First-principles data

Task: estimate the r²SCAN result for Al₃Co₄LuY₄ [Pm, no. 6].
Answer: magnetic moment 0.14 μB/formula unit

Q: What does r²SCAN give for rubidium cadmium tribromide [P4/mbm, no. 127]?
A: The magnetic moment is 0.00 μB/formula unit.